First-principles data

Ce11BiO24 [P-3m1, no. 164] / r²SCAN (remark: the magnetic order is undecided) / magnetic moment: 0.03 μB per atom
CeBiOSe2 [P4/nmm, no. 129] / r²SCAN / main component V_zz of the EFG tensor at Bi: -13.9 ×10²¹ V/m² / Bi quadrupolar asymmetry parameter η_Q: 0.20 / absolute value of the nuclear quadrupole coupling constant of bismuth: 142 MHz / Bi NQR frequency ν_NQR (highest line): 23.6 MHz / main component V_zz of the EFG tensor at O: -0.14 ×10²¹ V/m² / O quadrupolar asymmetry parameter η_Q: 0.97